Simulation summary

Q: What does PET-OMat-S (machine-learned potential) give for Hf3ZrN4Se2 [Cm]?
A: The unit cell volume is 304.1 Å³, the number of atoms in the cell is 20 and the volume per atom is 15.20 Å³.

Task: estimate the hybrid DFT (HSE06) result for Li3Zn2SbO6 [C2/m].
Answer: unit cell volume (24 atoms) 231.1 Å³ and volume per atom 9.630 Å³

Task: estimate the PBE+U result for NaBe₃FeF₉ [#188].
Answer: unit cell volume (28 atoms) 353.6 Å³

Q: What does PET-OMat-S (machine-learned potential) give for Mg₆As₃Bi [#166]?
A: The conventional cell volume (hexagonal axes, 30 atoms) is 768.2 Å³ and the volume per atom is 25.61 Å³.

Q: What does DFT-PBEsol give for spinel MnFe2O4 [Fd-3m]?
A: The unit cell volume (Z = 8) is 574.6 Å³.

Task: estimate the r²SCAN+rVV10 result for Mn₂FeIn [#216] (remark: not the ground state).
Answer: volume of the conventional unit cell (Z = 4) 246.1 Å³

Task: estimate the r²SCAN+rVV10 result for Ba₁₀N₅ICl₄ [#166].
Answer: conventional cell volume (hexagonal axes, 60 atoms) 1684 Å³

Q: What does DFT (r2SCAN) give for SrAu4Zn2Al [R-3m]?
A: The cell volume (hexagonal axes, Z = 3) is 471.1 Å³ and the volume per atom is 19.63 Å³.

Q: What does r²SCAN+SOC give for fcc gold?
A: The unit cell volume is 69.48 Å³, the number of atoms in the cell is 4 and the volume per atom is 17.37 Å³.

Q: What does r²SCAN+rVV10 give for Sr2SbI [R3m]?
A: The volume of the unit cell (hexagonal axes, Z = 3) is 482.4 Å³.

Q: What does r²SCAN+rVV10 give for Cs₂PdP₂ [#63]?
A: The conventional cell volume (20 atoms) is 622.4 Å³.

Task: estimate the DFT-PBEsol result for CaBi₂O₄ [#12].
Answer: unit cell volume (14 atoms) 239.6 Å³

Task: estimate the r²SCAN+D3(BJ) result for NbWS2Se2 [Pm].
Answer: cell volume V 119.9 Å³ and number of atoms in the cell 6

Task: estimate the DFT-PBEsol result for Sr₂MgPd₄Sb₃ [#115].
Answer: volume of the conventional unit cell 222.5 Å³ and number of atoms in the cell 10

Task: estimate the revPBE+D3(BJ) result for MgZnO₂ [#166].
Answer: cell volume V (hexagonal axes) 229.4 Å³ and number of formula units Z 6

Q: What does r²SCAN+rVV10 give for VMnIrNi [Pmmm] (remark: doubtful)?
A: The volume of the conventional unit cell (Z = 1) is 50.50 Å³.

Q: What does SevenNet-0 (machine-learned potential) give for Zr₂AuZn [#123]?
A: The unit cell volume is 77.32 Å³ and the number of formula units Z is 1.

Task: estimate the r²SCAN+rVV10 result for Sc₆Ni₂RuIr₃ [#12].
Answer: unit cell volume (Z = 2) 386.1 Å³

Task: estimate the PBE+U result for Gd₂NiB₁₀ [#55].
Answer: unit cell volume (Z = 2) 258.4 Å³

Task: estimate the r²SCAN+D3(BJ) result for Ga₅PAs₄ [#119].
Answer: volume of the unit cell 438.1 Å³ and number of formula units Z 2

Q: What does DFT-PBEsol give for titanium(IV) oxide (TiO₂) [#152]?
A: The unit cell volume is 177.3 Å³ and the number of formula units Z is 3.

Q: What does SevenNet-l3i5 (machine-learned potential) give for VTaNbC₃ [#107]?
A: The cell volume is 128.8 Å³ and the number of formula units Z is 2.

Task: estimate the DFT (r2SCAN) result for Hf₂N₂O [#15].
Answer: unit cell volume 247.4 Å³ and number of atoms in the cell 20

Q: What does DFT-PBEsol give for NbCrCSi [Pmm2]?
A: The volume of the conventional unit cell (4 atoms) is 48.17 Å³.

Q: What does DFT (r2SCAN) give for WFeIr₂ [#47]?
A: The cell volume (4 atoms) is 56.40 Å³ and the volume per atom is 14.10 Å³.

Task: estimate the DFT (r2SCAN) result for UWO₆ [#148].
Answer: cell volume V (hexagonal axes, 24 atoms) 356.2 Å³

Q: What does hybrid DFT (HSE06) give for CsY₂F₇ [#65]?
A: The conventional cell volume (Z = 2) is 357.1 Å³ and the volume per atom is 17.85 Å³.

Task: estimate the r²SCAN+U result for Tl₂Ni₂O₇ [#227].
Answer: unit-cell volume (88 atoms) 938.1 Å³ and volume per atom 10.66 Å³

Q: What does DFT-PBEsol give for Pt₂CuIn [#47]?
A: The volume of the unit cell (Z = 1) is 60.70 Å³.

Task: estimate the revM06 result for Sn2CdZnSe4 [I-42m].
Answer: cell volume 504.4 Å³, number of formula units Z 2 and volume per atom 31.52 Å³

Task: estimate the DFT (r2SCAN) result for Cd₃BeSeTe₃ [#160].
Answer: cell volume (hexagonal axes) 729.0 Å³ and number of formula units Z 3

Q: What does DFT (r2SCAN) give for Pd₂PtGa₆ [#164]?
A: The unit-cell volume is 156.0 Å³ and the number of atoms in the cell is 9.